S₇Ta₂Ti₃ (space group P3m1), wavelength: 633, thickness: 10 / r2SCAN+D4 / metric chroma (C*) 6 / total solar absorptance of a smooth, flat surface 59 % / light transmittance τv of a layer of thickness 10 nm under daylight illumination 42 % / hyperbolic window width ΔE 0.00 eV / polarised reflectance contrast ΔR at 633 nm 5 points
GePScZn (space group P4/nmm), wavelength: 1550, thickness: 10 / PBEsol / metric chroma (C*) 1 / total solar absorptance of a smooth, flat surface 41 % / light transmittance τv of a layer of thickness 10 nm under daylight illumination 17 % / hyperbolic window width ΔE 0.00 eV / polarised reflectance contrast ΔR at 1550 nm 18 points
Ni₂Si₂Y (space group I4/mmm) / r2SCAN / metric chroma (C*) 16 / lightness index L* 78 / CIE a* 3 / b* 16 / minimum principal-axis plasma energy ħω_p,min 4.13 eV / total solar absorptance of a smooth, flat surface 38 %
Mg6Pd (space group I4/mmm), wavelength: 532, thickness: 10 / PBE / metric chroma (C*) 2 / total solar absorptance of a smooth, flat surface 11 % / visible light transmittance of a 10 nm thick film 33 % / hyperbolic window width ΔE 0.00 eV
Cr3C2 (space group Cmcm), wavelength: 633, thickness: 10 / PBEsol / metric chroma (C*) 5 / total solar absorptance of a smooth, flat surface 35 % / visible light transmittance of a 10 nm thick film 20 % / hyperbolic window width ΔE 0.00 eV
Ac₂AsTe (space group P6₃/mmc), wavelength: 633, thickness: 200 / PBEsol / metric chroma (C*) 5 / total solar absorptance of a smooth, flat surface 65 % / light transmittance τv of a layer of thickness 200 nm under daylight illumination 0.0 % / hyperbolic window width ΔE 0.42 eV / polarised reflectance contrast ΔR at 633 nm 9 points
W3SiP2 (space group Amm2), wavelength: 633, thickness: 10 / r2SCAN / metric chroma (C*) 6 / total solar absorptance of a smooth, flat surface 50 % / light transmittance τv of a layer of thickness 10 nm under daylight illumination 30 % / hyperbolic window width ΔE 0.00 eV / polarised reflectance contrast ΔR at 633 nm 9 points
Hg₂InLi₂ (space group I4mm), wavelength: 250, thickness: 10 / PBE / metric chroma (C*) 5 / total solar absorptance of a smooth, flat surface 21 % / light transmittance τv of a layer of thickness 10 nm under daylight illumination 22 % / hyperbolic window width ΔE 0.00 eV / polarised reflectance contrast ΔR at 250 nm 4 points
BaAl2Si2 (space group I4/mmm), wavelength: 532, thickness: 10 / PBEsol / metric chroma (C*) 4 / total solar absorptance of a smooth, flat surface 43 % / light transmittance τv of a layer of thickness 10 nm under daylight illumination 17 % / hyperbolic window width ΔE 0.00 eV / polarised reflectance contrast ΔR at 532 nm 7 points
BaGa₃Ge (space group I4mm), wavelength: 200, thickness: 10 / r2SCAN / metric chroma (C*) 3 / total solar absorptance of a smooth, flat surface 38 % / light transmittance τv of a layer of thickness 10 nm under daylight illumination 16 % / hyperbolic window width ΔE 0.00 eV / polarised reflectance contrast ΔR at 200 nm 2 points
BrSiY (space group P3̄m1), wavelength: 633, thickness: 10 / PBE / metric chroma (C*) 9 / total solar absorptance of a smooth, flat surface 51 % / visible light transmittance of a 10 nm thick film 61 % / hyperbolic window width ΔE 1.58 eV
Au₂CaPd₄Y (space group P4/mmm), wavelength: 633, thickness: 10 / r2SCAN / metric chroma (C*) 4 / total solar absorptance of a smooth, flat surface 46 % / light transmittance τv of a layer of thickness 10 nm under daylight illumination 23 % / hyperbolic window width ΔE 0.00 eV / polarised reflectance contrast ΔR at 633 nm 11 points
BaCuP₂Zn (space group I4̄m2), wavelength: 633, thickness: 10 / PBEsol / metric chroma (C*) 3 / total solar absorptance of a smooth, flat surface 59 % / visible light transmittance of a 10 nm thick film 48 % / hyperbolic window width ΔE 0.00 eV
AlGeLi₃ (space group R3m), wavelength: 200, thickness: 10 / r2SCAN / metric chroma (C*) 3 / total solar absorptance of a smooth, flat surface 49 % / visible light transmittance of a 10 nm thick film 18 % / hyperbolic window width ΔE 0.00 eV
CaPPt₃ (space group P4/nmm), wavelength: 800, thickness: 10 / PBEsol / metric chroma (C*) 2 / total solar absorptance of a smooth, flat surface 42 % / light transmittance τv of a layer of thickness 10 nm under daylight illumination 20 % / hyperbolic window width ΔE 0.00 eV / polarised reflectance contrast ΔR at 800 nm 11 points
CaNi₂Si₂ (space group I4/mmm) / r2SCAN / metric chroma (C*) 14 / lightness index L* 86 / CIE a* -2 / b* 13 / minimum principal-axis plasma energy ħω_p,min 3.78 eV / total solar absorptance of a smooth, flat surface 31 %